Task: estimate the r2SCAN, harmonic, at constant volume result for Pr₂MgNiO₆ in P2₁/c, monoclinic (element: Ni).
Answer: constant-volume heat capacity at 298 K (r2SCAN, harmonic approximation) 191 J/(mol K)

Task: estimate the r2SCAN, harmonic, at constant volume result for Ac3Pt8Au in R3m.
Answer: constant-volume heat capacity at 298 K (r2SCAN, harmonic approximation) 294 J/(mol K)

Q: What does r2SCAN, harmonic, at constant volume give for Na₃LiBe₂F₈ in C2/c, monoclinic?
A: The constant-volume heat capacity at 298 K (r2SCAN, harmonic approximation) is 274 J/(mol K).

Task: estimate the r2SCAN, harmonic, at constant volume result for LaPt₃Be₂ in P6/mmm, hexagonal.
Answer: constant-volume heat capacity at 298 K (r2SCAN, harmonic approximation) 132.6 J/(mol K)